First-principles data

1. Al3GaO4 (C2): HSE (remark: doubtful: it includes the strain energy of another functional's geometry) enthalpy of mixing ΔH_mix from the Immm end members GaO and AlO -28.84 meV/atom